First-principles data

Compound  Symmetry  Method  Result
In4SeS  R-3m  GGA-PBEsol  unit cell volume (hexagonal axes) 912.8 Å³; number of formula units Z 6
Ca2LaSe3  C2/m, #12  GGA-PBEsol  conventional cell volume 310.2 Å³; number of formula units Z 2
Hg2Ge  Fm-3m  GGA-PBE  unit cell volume 308.1 Å³; number of formula units Z 4
Sc2Fe3Co  R-3m  r²SCAN  volume of the unit cell (hexagonal axes) 260.6 Å³; number of formula units Z 3
Co6NiGe4  P3m1, #156  SevenNet-0 (machine-learned potential)  unit-cell volume 136.3 Å³; number of atoms in the cell 11; volume per atom 12.39 Å³
PbGe2O6  P-31m  HSEsol  cell volume V (9 atoms) 93.96 Å³
Ga5N2P3  R3m  PET-MAD-S 1.6+D3(BJ) (machine-learned potential)  unit cell volume (hexagonal axes, 30 atoms) 487.8 Å³
FeRhF5  C2/c, #15  PBE+U  unit cell volume 386.1 Å³; number of atoms in the cell 28; volume per atom 13.79 Å³
PtS2  P-3m1  PBE+D3(BJ)  conventional cell volume 51.79 Å³; number of atoms in the cell 3; volume per atom 17.26 Å³
C3Si5  I-42m, #121  HSE  volume of the conventional unit cell (Z = 2) 197.6 Å³
Sn2GeSi  Pmm2, #25  GFN1-xTB (tight binding)  volume of the unit cell (4 atoms) 110.5 Å³
MnPdO4  C2/m, #12  r2SCAN+D3(BJ)  cell volume V (Z = 2) 131.5 Å³
V2Rh2In  I4/mmm, #139  r²SCAN  unit cell volume 147.6 Å³; number of formula units Z 2; volume per atom 14.76 Å³
Sc2STe2  R-3m, #166  r2SCAN+rVV10  unit cell volume (hexagonal axes) 392.5 Å³; number of atoms in the cell 15
Hf5MnRh4  P4/mmm, #123  GGA-PBEsol  unit cell volume 165.0 Å³; number of formula units Z 1
GeS  P4/nmm, #129  optB88-vdW  cell volume V 85.92 Å³; number of formula units Z 2; volume per atom 21.48 Å³
CoPt  Pm-3m, #221  GGA-PBE  unit cell volume (Z = 1) 27.33 Å³
Ba24Mn7TaO40  I-4m2, #119  r2SCAN+U  volume of the conventional unit cell (Z = 2) 2517 Å³
La4HfAs5  I4, #79  SevenNet-l3i5 (machine-learned potential)  unit cell volume (Z = 2) 548.7 Å³
AuSnSb  F-43m, #216  PET-OMAD-S (machine-learned potential)  unit cell volume (12 atoms) 305.4 Å³; volume per atom 25.45 Å³
YVFe4  F-43m, #216  r²SCAN  unit-cell volume (24 atoms) 355.9 Å³; volume per atom 14.83 Å³
NaAl(CN2)2  Pnma, #62  r2SCAN+rVV10  conventional cell volume (Z = 4) 433.3 Å³; volume per atom 13.54 Å³
wurtzite-derived ZnSiN2  -  PET-OMat-S (machine-learned potential)  unit cell volume 169.2 Å³; number of formula units Z 4
Ca6As2PBr3  C2/m  r2SCAN+rVV10  cell volume (Z = 2) 658.1 Å³; volume per atom 27.42 Å³